According to LDA, BiSbI<sub>6</sub> (space group P312) has a conventional cell volume (Z = 1) of 309.4 Å³.
According to PBEsol, SnGe<sub>2</sub> (space group P-3m1) has a conventional cell volume (6 atoms) of 159.7 Å³.